crystal  symmetry  method  result
hexagonal RhRu$_5$  P-6m2, No. 187  DFT-PBEsol  near-Fermi-level density of states (DOS, window half-width ≈ 0.2 eV) 0.873 states/eV per atom
tetragonal ZrMgBaSe$_4$  P4/nbm, No. 125  DFT-PBEsol  conduction-band effective mass 0.84 m0
orthorhombic RhRuV$_2$  Amm2, No. 38  DFT-r2SCAN  DOS(E$_F$) 0.61 per eV per atom
potassium hexafluorobismuthate (KBiF6)  P42/mcm, tetragonal  DFT-r2SCAN  ⟨V$_{Bader}$⟩(K) 20.4 Å³; ⟨V$_{Bader}$⟩(Bi) 11.6 Å³; ⟨V$_{Bader}$⟩(F) 17.5 Å³